Computed values

r²SCAN run on cubic AlIn2NaF6 in Fm-3m finished: mass per unit volume = 4.57 g/cm^3, energy above the lowest-energy combination of other phases = 47 meV/atom, crystal binding energy relative to isolated atoms = 4.34 eV/atom